Simulation summary

Crystal; Symmetry; Method; Remark; Result
TaScLaBaO6; F-43m; r2SCAN; -; total magnetic moment 0.00 μB per formula unit
cubic SnK2Br6; Fm-3m; r²SCAN+rVV10; -; total magnetic moment 0.00 μB/formula unit
V2ZrHf2O10; R3m; PBEsol; "doubtful: two programs disagree under PBEsol; another spin order may be lower"; net magnetic moment 2.00 μB/formula unit
PdCu2Rh3; P-62m; r²SCAN+rVV10; another spin order may be lower; total magnetic moment per formula unit 2.90 μB
La2PO2; P-1; r2SCAN; -; magnetic moment per formula unit 0.00 μB
Ga2SrTe4; I-4; r²SCAN+rVV10; -; total magnetic moment per formula unit 0.00 μB
Cr3TiN4; Pm-3m; WC; not the ground state; net magnetic moment 7.57 μB/formula unit
AlRhSr; P3m1; r2SCAN; the magnetic order is undecided; total spin moment per formula unit 0.0 μB
CaCsCl3; I4/mcm; r²SCAN0; -; total magnetic moment 0.00 μB/formula unit
Co5LaSr4O15; C2; r²SCAN+U; -; total magnetic moment per formula unit 0.00 Bohr magnetons
LuSe3; Cmcm; r²SCAN+rVV10; -; net moment per formula unit 0.00 μB
Ag2AuNi; R3m; PBEsol; -; total magnetic moment 0.28 μB/formula unit
Fe4Nb4Si7; I4/mmm; r2SCAN; -; magnetic moment 0.00 μB per formula unit
CrH2F2; C2/m; r²SCAN+U+rVV10; -; total magnetic moment 0.00 μB/formula unit
Co2LaAsN; Cmcm; r2SCAN; -; total spin moment 0.00 μB per formula unit
HfSi; Cmcm; PBEsol; -; magnetic moment 0.00 μB per formula unit